Calculated properties

Compound & Space group & Functional & Result \\
\hline
CoPdNi2 & R3m & EAM (force field) & conventional cell volume (hexagonal axes) 146.0 Å³; number of formula units Z 3 \\
PbAg2Se2 & I4/mmm & PET-OMat-S (machine-learned potential) & conventional cell volume (Z = 2) 237.2 Å³; volume per atom 23.72 Å³ \\
KBr$_2$Cl & R$\bar{3}$m, No. 166 & DFT (PBEsol) & conventional cell volume (hexagonal axes) 538.7 Å³; number of atoms in the cell 12 \\
MgZnTe$_2$ & P3m1, No. 156 & PET-MAD-S 1.6 (machine-learned potential) & conventional cell volume 124.2 Å³; number of formula units Z 1 \\
CuAu-ordered InGaSb$_2$ & - & r2SCAN meta-GGA & conventional cell volume 128.1 Å³; number of atoms in the cell 4; volume per atom 32.01 Å³ \\
PrNi2Cd2Al8 & Cmcm & DFT (PBE) & conventional cell volume 884.0 Å³; number of formula units Z 4 \\
WTeSe & C2/m & optB86b-vdW & conventional cell volume 280.4 Å³; number of formula units Z 4 \\
Mg4Nb2O9 & P-3c1 & RPBE & conventional cell volume (30 atoms) 341.7 Å³; volume per atom 11.39 Å³ \\
Lu$_2$BiSbO$_8$ & C2, No. 5 & r²SCAN+rVV10 & conventional cell volume 293.1 Å³; number of formula units Z 2; volume per atom 12.21 Å³ \\
2H-MoS$_2$ & P6$_3$/mmc, No. 194 & vdW-DF-cx & conventional cell volume 105.5 Å³; number of formula units Z 2; volume per atom 17.59 Å³ \\
NbRuGe & P-6m2 & PET-MAD-S 1.6 (machine-learned potential) & conventional cell volume 46.33 Å³; number of atoms in the cell 3 \\
ZnP$_2$Te & R3m, No. 160 & rev-vdW-DF2 & conventional cell volume (hexagonal axes) 265.2 Å³; number of atoms in the cell 12 \\